When AuGe2PtSn6 [P1] is calculated with PET-OMat-S (machine-learned potential), the volume of the conventional unit cell (Z = 1) is 240.0 Å³.
We ran r²SCAN on Cd16N32Si15Tc [P1] and found that its conventional cell volume (64 atoms) is 769.3 Å³.